First-principles data

Q: What does r²SCAN give for RuCePO in P4/nmm?
A: The unit cell volume is 129.8 Å³ and the number of atoms in the cell is 8.

Q: What does HSE give for ordered Zr$_{0.5}$Ti$_{2.5}$C$_2$ in P3m1?
A: The unit-cell volume (10 atoms) is 127.0 Å³.

Q: What does LDA give for tetragonal SiS2 in I-42d?
A: The volume of the conventional unit cell (Z = 4) is 245.1 Å³ and the volume per atom is 20.42 Å³.

Q: What does GGA-PBEsol give for the scandium indium nitride ScInN$_2$ in R$\bar{3}$m?
A: The unit cell volume (hexagonal axes) is 142.6 Å³ and the number of formula units Z is 3.

Q: What does HSE give for ZrPd in Cmcm?
A: The cell volume is 151.2 Å³ and the number of formula units Z is 4.

Task: estimate the GGA-PBEsol result for Bi$_2$TeSe in R$\bar{3}$m.
Answer: unit cell volume (hexagonal axes) 352.9 Å³ and number of formula units Z 3

Q: What does SevenNet-0+D3(BJ) (machine-learned potential) give for ZrHfGe$_2$O$_8$ in I$\bar{4}$m2?
A: The volume of the conventional unit cell is 285.0 Å³, the number of formula units Z is 2 and the volume per atom is 11.87 Å³.

Task: estimate the r²SCAN result for Ti5WSi4 in P4/m.
Answer: conventional cell volume (Z = 1) 148.5 Å³